First-principles data

formula & symmetry & functional & result \\
\hline
tetragonal AlRh$_4$Sc$_5$ & P4/mmm & r²SCAN & elastic constant C$_{11}$ 205 GPa; elastic constant C$_{12}$ 98.1 GPa; elastic constant C$_{13}$ 95.7 GPa; elastic constant C$_{33}$ 173 GPa; elastic constant C$_{44}$ 61.4 GPa; elastic constant C$_{66}$ 65.3 GPa \\
hexagonal B$_3$Ir$_3$Sc & P6$_3$/m & r²SCAN & elastic constant C$_{11}$ 249 GPa; elastic constant C$_{12}$ 113 GPa; elastic constant C$_{13}$ 163 GPa; elastic constant C$_{33}$ 317 GPa; elastic constant C$_{44}$ 101 GPa \\
tetragonal Ag$_2$SnZn$_2$ & P4/mbm & r²SCAN & elastic constant C$_{11}$ 87.1 GPa; elastic constant C$_{12}$ 78.3 GPa; elastic constant C$_{13}$ 65.7 GPa; elastic constant C$_{33}$ 143 GPa; elastic constant C$_{44}$ 23.5 GPa; elastic constant C$_{66}$ 19.4 GPa \\
Sc4AuZn3 & P4/mmm & r²SCAN & elastic constant C$_{11}$ 176 GPa; elastic constant C$_{12}$ 28.1 GPa; elastic constant C$_{13}$ 69.0 GPa; elastic constant C$_{33}$ 129 GPa; elastic constant C$_{44}$ 71.5 GPa; elastic constant C$_{66}$ 31.2 GPa \\
monoclinic FeIr$_8$Rh$_2$ & C2/m & r²SCAN & elastic constant C$_{11}$ 614 GPa; elastic constant C$_{12}$ 235 GPa; elastic constant C$_{13}$ 156 GPa; elastic constant C$_{22}$ 533 GPa; elastic constant C$_{23}$ 235 GPa; elastic constant C$_{33}$ 607 GPa \\
tetragonal NbNi$_2$Rh & P4/mmm & r²SCAN & elastic constant C$_{11}$ 366 GPa; elastic constant C$_{12}$ 201 GPa; elastic constant C$_{13}$ 175 GPa; elastic constant C$_{33}$ 350 GPa; elastic constant C$_{44}$ 144 GPa; elastic constant C$_{66}$ 139 GPa \\
CuAuSb2 & Amm2 & r²SCAN & elastic constant C$_{11}$ 120 GPa; elastic constant C$_{12}$ 72.2 GPa; elastic constant C$_{13}$ 39.1 GPa; elastic constant C$_{22}$ 108 GPa; elastic constant C$_{23}$ 60.0 GPa; elastic constant C$_{33}$ 72.6 GPa \\
orthorhombic Ge$_4$Pd$_4$Zr$_3$ & Immm & r²SCAN & elastic constant C$_{11}$ 248 GPa; elastic constant C$_{12}$ 122 GPa; elastic constant C$_{13}$ 107 GPa; elastic constant C$_{22}$ 243 GPa; elastic constant C$_{23}$ 104 GPa; elastic constant C$_{33}$ 282 GPa \\
Fe2TiO4 & C2/c & r2SCAN+U & elastic constant C$_{44}$ 55.2 GPa; elastic constant C$_{55}$ 38.3 GPa; elastic constant C$_{66}$ 56.2 GPa; elastic constant C$_{15}$ 29.4 GPa; elastic constant C$_{25}$ -9.2 GPa; elastic constant C$_{35}$ 0.5 GPa \\
Ta3Mo7 & C2/m & r²SCAN & elastic constant C$_{44}$ 142 GPa; elastic constant C$_{55}$ 106 GPa; elastic constant C$_{66}$ 94.3 GPa; elastic constant C$_{15}$ -32.4 GPa; elastic constant C$_{25}$ 18.6 GPa; elastic constant C$_{35}$ 12.5 GPa \\
monoclinic AgF$_6$MgPd & C2/c & r²SCAN & elastic constant C$_{44}$ 19.5 GPa; elastic constant C$_{55}$ 15.0 GPa; elastic constant C$_{66}$ 16.8 GPa; elastic constant C$_{15}$ -3.6 GPa; elastic constant C$_{25}$ 8.7 GPa; elastic constant C$_{35}$ 0.8 GPa \\
Al2(Se2O5)(SeO3)2 & Pc & r²SCAN & elastic constant C$_{46}$ 2.1 GPa \\
BeCdSi2P4 & #82 & r²SCAN & elastic constant C$_{11}$ 142 GPa; elastic constant C$_{12}$ 60.2 GPa; elastic constant C$_{13}$ 65.6 GPa; elastic constant C$_{33}$ 144 GPa; elastic constant C$_{44}$ 70.7 GPa; elastic constant C$_{66}$ 68.6 GPa \\
hexagonal O$_9$Sr$_4$Ta$_2$ & P6$_3$/m & r²SCAN & elastic constant C$_{11}$ 182 GPa; elastic constant C$_{12}$ 88.2 GPa; elastic constant C$_{13}$ 59.1 GPa; elastic constant C$_{33}$ 116 GPa; elastic constant C$_{44}$ 42.8 GPa \\
orthorhombic Mg$_3$O$_7$Ti$_2$ & Cmc2$_1$ & r²SCAN & elastic constant C$_{44}$ 60.4 GPa; elastic constant C$_{55}$ 82.9 GPa; elastic constant C$_{66}$ 107 GPa \\
C16H13N3 & P-1 & r2SCAN+rVV10 & elastic constant C$_{44}$ 6.6 GPa; elastic constant C$_{55}$ 7.1 GPa; elastic constant C$_{66}$ 4.2 GPa; elastic constant C$_{14}$ -0.1 GPa; elastic constant C$_{15}$ 1.1 GPa; elastic constant C$_{16}$ 1.2 GPa \\